Q: What does r²SCAN give for SrNiPtAl₅ in Imm2, #44?
A: The elastic stiffness constant C44 is 47.9 GPa, the elastic stiffness constant C55 is 54.4 GPa and the elastic stiffness constant C66 is 75.7 GPa.

Q: What does r²SCAN give for Hf₂ZnSi in P2₁/m, #11?
A: The elastic stiffness constant C44 is 142 GPa, the elastic stiffness constant C55 is 84.5 GPa, the elastic stiffness constant C66 is 89.2 GPa, the elastic stiffness constant C15 is -17.4 GPa, the elastic stiffness constant C25 is 16.0 GPa and the elastic stiffness constant C35 is -18.2 GPa.

Task: estimate the r²SCAN result for CaCl2-type platinic oxide.
Answer: elastic stiffness constant C11 308 GPa, elastic stiffness constant C12 217 GPa, elastic stiffness constant C13 162 GPa, elastic stiffness constant C22 284 GPa, elastic stiffness constant C23 159 GPa and elastic stiffness constant C33 489 GPa

Task: estimate the r2SCAN+rVV10 result for In₂Te₃ (indium sesquitelluride) in C2/m, #12.
Answer: elastic stiffness constant C46 1.5 GPa

Q: What does r²SCAN give for Sc₃RuZn₂ in P4/mmm, #123?
A: The elastic stiffness constant C11 is 170 GPa, the elastic stiffness constant C12 is 70.4 GPa, the elastic stiffness constant C13 is 71.6 GPa, the elastic stiffness constant C33 is 126 GPa, the elastic stiffness constant C44 is 63.3 GPa and the elastic stiffness constant C66 is 62.5 GPa.

Q: What does r²SCAN give for Ti₅Si₃C in P6₃/mcm, #193?
A: The elastic stiffness constant C11 is 337 GPa, the elastic stiffness constant C12 is 83.0 GPa, the elastic stiffness constant C13 is 89.3 GPa, the elastic stiffness constant C33 is 259 GPa and the elastic stiffness constant C44 is 124 GPa.

Q: What does r²SCAN give for Ba₃Tb₂O₅Cl₂ in I4/mmm, #139?
A: The elastic stiffness constant C11 is 132 GPa, the elastic stiffness constant C12 is 76.1 GPa, the elastic stiffness constant C13 is 38.2 GPa, the elastic stiffness constant C33 is 102 GPa, the elastic stiffness constant C44 is 24.3 GPa and the elastic stiffness constant C66 is 56.2 GPa.

Q: What does r²SCAN give for Hf2PdPt in Amm2?
A: The elastic stiffness constant C44 is 14.5 GPa, the elastic stiffness constant C55 is 84.8 GPa and the elastic stiffness constant C66 is 95.1 GPa.

Q: What does r²SCAN give for Ca4ScS5 in I4/mmm?
A: The elastic stiffness constant C11 is 128 GPa, the elastic stiffness constant C12 is 53.3 GPa, the elastic stiffness constant C13 is 23.1 GPa, the elastic stiffness constant C33 is 152 GPa, the elastic stiffness constant C44 is 38.6 GPa and the elastic stiffness constant C66 is 66.6 GPa.

Q: What does r²SCAN give for LiPtF₆ in R-3, #148?
A: The elastic stiffness constant C11 is 42.1 GPa, the elastic stiffness constant C12 is 5.4 GPa, the elastic stiffness constant C13 is 17.6 GPa, the elastic stiffness constant C33 is 61.5 GPa, the elastic stiffness constant C44 is 24.5 GPa and the elastic stiffness constant C14 is -7.5 GPa.

Q: What does r2SCAN+rVV10 give for antifluorite Rb2O in Fm-3m?
A: The elastic stiffness constant C11 is 67.0 GPa, the elastic stiffness constant C12 is 11.8 GPa and the elastic stiffness constant C44 is 5.9 GPa.

Q: What does r²SCAN give for Ba₆In₂N in Fm-3m, #225?
A: The elastic stiffness constant C11 is 28.1 GPa, the elastic stiffness constant C12 is 16.2 GPa and the elastic stiffness constant C44 is 14.7 GPa.

Q: What does r²SCAN give for LiAuF₄ (lithium tetrafluoroaurate) in C2/c, #15?
A: The elastic stiffness constant C44 is 23.5 GPa, the elastic stiffness constant C55 is 27.5 GPa, the elastic stiffness constant C66 is 13.7 GPa, the elastic stiffness constant C15 is -0.8 GPa, the elastic stiffness constant C25 is 7.3 GPa and the elastic stiffness constant C35 is 10.8 GPa.

Q: What does r²SCAN give for MgCd₂O₃ in P-3m1, #164?
A: The elastic stiffness constant C11 is 236 GPa, the elastic stiffness constant C12 is 103 GPa, the elastic stiffness constant C13 is 105 GPa, the elastic stiffness constant C33 is 269 GPa, the elastic stiffness constant C44 is 62.5 GPa and the elastic stiffness constant C14 is -3.0 GPa.

Q: What does r2SCAN+rVV10 give for LiB₂N₂H₁₁ in P2₁/c, #14?
A: The elastic stiffness constant C11 is 33.4 GPa, the elastic stiffness constant C12 is 9.1 GPa, the elastic stiffness constant C13 is 10.9 GPa, the elastic stiffness constant C22 is 25.8 GPa, the elastic stiffness constant C23 is 3.5 GPa and the elastic stiffness constant C33 is 36.8 GPa.

Q: What does r²SCAN give for La6Au2CO in P21/c?
A: The elastic stiffness constant C44 is 30.4 GPa, the elastic stiffness constant C55 is 19.9 GPa, the elastic stiffness constant C66 is 25.9 GPa, the elastic stiffness constant C15 is -1.1 GPa, the elastic stiffness constant C25 is 2.4 GPa and the elastic stiffness constant C35 is -0.7 GPa.

Task: estimate the r2SCAN+U result for Y₅Co₂O₁₂ in P1, #1.
Answer: elastic stiffness constant C45 0.2 GPa, elastic stiffness constant C46 1.0 GPa and elastic stiffness constant C56 8.0 GPa

Q: What does r²SCAN give for TiV₄Si₃ in I4/mcm, #140?
A: The elastic stiffness constant C11 is 347 GPa, the elastic stiffness constant C12 is 52.1 GPa, the elastic stiffness constant C13 is 50.6 GPa, the elastic stiffness constant C33 is 258 GPa, the elastic stiffness constant C44 is 86.1 GPa and the elastic stiffness constant C66 is 120 GPa.

Q: What does r²SCAN give for Sc₄CS₃ in Cmmm, #65?
A: The elastic stiffness constant C11 is 214 GPa, the elastic stiffness constant C12 is 54.2 GPa, the elastic stiffness constant C13 is 79.0 GPa, the elastic stiffness constant C22 is 241 GPa, the elastic stiffness constant C23 is 40.7 GPa and the elastic stiffness constant C33 is 234 GPa.

Task: estimate the r²SCAN result for TiNb₅Ir₂ in P-4m2, #115.
Answer: elastic stiffness constant C11 432 GPa, elastic stiffness constant C12 131 GPa, elastic stiffness constant C13 124 GPa, elastic stiffness constant C33 422 GPa, elastic stiffness constant C44 82.6 GPa and elastic stiffness constant C66 86.0 GPa

Task: estimate the r²SCAN result for La₆ZnIn₅ in Cmmm, #65.
Answer: elastic stiffness constant C11 95.4 GPa, elastic stiffness constant C12 14.1 GPa, elastic stiffness constant C13 44.2 GPa, elastic stiffness constant C22 94.9 GPa, elastic stiffness constant C23 40.2 GPa and elastic stiffness constant C33 64.7 GPa

Task: estimate the r2SCAN+U result for FeCrO₃ in R-3, #148.
Answer: elastic stiffness constant C11 376 GPa, elastic stiffness constant C12 172 GPa, elastic stiffness constant C13 148 GPa, elastic stiffness constant C33 322 GPa, elastic stiffness constant C44 106 GPa and elastic stiffness constant C14 6.6 GPa

Q: What does r²SCAN give for ScZrGa₄ in Imm2, #44?
A: The elastic stiffness constant C44 is 74.1 GPa, the elastic stiffness constant C55 is 54.6 GPa and the elastic stiffness constant C66 is 89.5 GPa.

Task: estimate the r²SCAN result for Ta₃Al₂ in P4₁32, #213.
Answer: elastic stiffness constant C11 344 GPa, elastic stiffness constant C12 103 GPa and elastic stiffness constant C44 100 GPa